| Formula | Space group | Theory | CIE 1976 lightness | CIE a* | b* value | CIE 1976 a,b chroma |
|---|---|---|---|---|---|---|
| ordered Sr0.875Ca0.125 | Fm-3m | r²SCAN | 88 | -5 | 11 | 12 |
| Mg8Zn2Sn | C2/m | r²SCAN | 91 | -1 | -1 | 2 |
| Sc4TiN4 | I4/m | r²SCAN | 56 | -1 | 2 | 2 |
| Y3GaSi | Cmmm | r²SCAN | 77 | -1 | 14 | 14 |
| FeRuIrGa | F-43m | r²SCAN | 79 | 2 | -5 | 6 |
| Ba4MnTa3O12 | Im-3m | r2SCAN+U | 39 | 1 | -5 | 5 |
| Y4C | P-3m1 | r²SCAN | 72 | 0.00 | 4 | 4 |
| IrCu5Al6 | Immm | r²SCAN | 84 | 1 | 1 | 1 |
| L10 NiPt | P4/mmm | r²SCAN | 86 | 1 | 3 | 3 |
| La3Ru2Cu2Ge4 | Immm | r²SCAN | 74 | 1 | 5 | 5 |
| La8AuGa2 | C2/m | r²SCAN | 84 | 0.00 | 0.00 | 0.00 |
| ScHf2Zn3 | P4/mmm | r²SCAN | 79 | -1 | 2 | 2 |